First-principles data

At the DFT-r2SCAN level, Br₃Na₇O₂ (I4/mmm) shows a valence-band hole effective mass within the ab plane of 4.3 m_e.
According to r2SCAN+U, FeMnO₆Ti₂ (P1) has a Mn root mean square displacement (1D RMSD) at 0 K of 0.043 Å, a Fe root mean square displacement (1D RMSD) at 0 K of 0.042 Å, a Ti root mean square displacement (1D RMSD) at 0 K of 0.039 Å and an O root mean square displacement (1D RMSD) at 0 K of 0.054 Å.
At the DFT-r2SCAN level, Ag₄Ba₂MgSn₃ (P-4m2) shows a wavelength of the dip in reflectivity of 410 nm and a reflectance at the local minimum of the reflection spectrum of 40 %.
At the r2SCAN with spin–orbit coupling level, BeF₆Na₄ (Cc) shows a SOC-induced valence-band spin splitting of 2 meV and a spin splitting of the conduction band of 0.00 meV.
At the DFT-HSE06 level, the (100) surface of U2Ir2In (P4/mbm) (11.4 Å film) (remark: doubtful) shows a WF of 3.19 eV.
According to r2SCAN with spin–orbit coupling, Cs2In3 (I4/mmm) (remark: The undoped crystal's own electrons and holes change the coefficient by 10 μV/K or more up to 10²⁰ per cm³ at 300 K, up to 10²⁰ at 600 K and up to 10²⁰ at 900 K, and the second set's often at heavier doping and lower temperature too. Those values, of which some even have their sign reversed, hang on the overlap, and on giving electrons and holes the same relaxation time. r2SCAN can close a real gap. HSE06 gives these bands a gap of 0.16 eV) has a thermoelectric power of the undoped crystal at 300 K of -84 uV/K, a thermoelectric power of the undoped crystal at 600 K of -77 uV/K and a thermoelectric power of the undoped crystal at 900 K of -75 uV/K.
At the SOGGA level, Cu₂HgSSeSiTe₂ (Cm) shows a min. optical phonon freq. at Γ (imag. as negative) of 20.47 cm^-1.
At the PET-MAD-S 1.6 (machine-learned potential) level, SnY₂Zn₆ (P-3m1) shows a cell volume per atom of 18.6 A^3/atom.
At the r2SCAN+rVV10 with HSE06 band edges level, the NaO(0001)/InS(101) heterojunction shows a barrier height for holes going from NaO to InS of -0.39 eV and a barrier height for electrons going from InS to NaO of 1.70 eV.
At the r2SCAN+rVV10 level, Sc2Se3 (R-3m) shows a hull distance of 68 meV per atom, a cohesive energy per atom of 5.21 eV per atom and a density ρ of 4.50 g cm⁻³. As measured, Sc2Se3 (Fddd) has a cohesive energy of 4.91 eV per atom (heats of formation). As measured, Sc2Se3 (Sc2S3 type, orthorhombic, Fddd) has a density of 4.55 g/cm³ (298 K).
At the r2SCAN+rVV10 level, amorphous Sb₂₀Te₄₃Se₃₇ (remark: a learned potential made the glass; this method failed its lab check; its conductivities tend to be low) shows a harmonic (Allen-Feldman) thermal conductivity at 100 K of 0.141 W/(m K), a harmonic (Allen-Feldman) thermal conductivity at 150 K of 0.147 W/(m K), a harmonic (Allen-Feldman) thermal conductivity at 200 K of 0.149 W/(m K), a harmonic (Allen-Feldman) thermal conductivity at 250 K of 0.150 W/(m K), a harmonic (Allen-Feldman) thermal conductivity at 400 K of 0.152 W/(m K) and a harmonic (Allen-Feldman) thermal conductivity at 500 K of 0.152 W/(m K).
According to r2SCAN+D3(BJ), C₁₄H₁₆N₂Se₆ (P-1) (at a pressure of 4 GPa) has a cell volume per atom of 10.0 A^3/atom.
According to DFT-r2SCAN, Ca₃Pd₇Zn₂ (R-3m) has a 400–700 nm absorption cross section per volume of a sphere in water in the small-particle limit of 20 μm²/μm³ and a 700–1350 nm absorption cross section per volume of a sphere in water in the small-particle limit of 4.8 μm²/μm³.
According to DFT-HSE06, Cu₂LiP₂Y (P-3m1) (remark: doubtful: it includes the strain energy of another functional's geometry) has a formation energy from the elements of -0.93 eV per atom.
According to r2SCAN+rVV10, amorphous silicon boron aluminum oxynitride (B/(Si+B+Al) = 0.12, Al/(Si+B+Al) = 0.1, N/(N+O) = 0.2) (remark: a learned potential made the glass) has an ε_∞ of 2.50 and a relative permittivity ε_r (static) of 4.72.
According to r2SCAN+rVV10, C₂₁H₂₈Cl₆O₃ (P1) has a formation energy from the elements of -0.24 eV per atom.